Calculated properties

[r2SCAN meta-GGA] LiAg3Pt2O6 (C2/m): minimum platinum–oxygen bond distance d_min = 2.02 Å, minimum lithium–oxygen bond distance d_min = 2.07 Å, minimum silver–oxygen bond distance d_min = 2.09 Å